Q: What does linear response in PBEsol give for niobium monoxide (NbO) (Pm3̄m)?
A: The electron-phonon coupling constant λ is 0.47.

Task: estimate the r2SCAN meta-GGA result for Hf₃MoN₄ (P6̄m2).
Answer: E_form -1.38 eV per atom

Q: What does r2SCAN+rVV10 give for sodium cadmium phosphate (NaCdPO₄) (Pnma)?
A: The net magnetic moment μ is 0.00 μB/atom.

Task: estimate the PBEsol+DMFT at 600 K result for Ba₂CoWO₆ (Fm3̄m) (double counting: following, kelvin: 600).
Answer: magnetic-ion contribution to the states at the poorer edge of the DMFT gap (0 if there is no gap or a wide band sets it) 4 % and mean persistent Co moment (DMFT) 2.9 μ_B